[HSE06] actinium tin bromide (Ac2SnBr8) [C2/m]: theoretical VBM–CBM gap = 3.4 eV
[PBEsol] Pb2Zn2SSe3 [R3m], on the lattice of Pb2Cd2SSe3: theoretical VBM–CBM gap = 0.7 eV
[r2SCAN+rVV10] cesium barium neptunium sulfide (Cs3Ba2NpS6) [C2/m]: theoretical VBM–CBM gap = 0.8 eV
[r2SCAN+rVV10] tantalum nickel selenide (TaNi2Se6) [C2/m]: theoretical VBM–CBM gap = 0.0 eV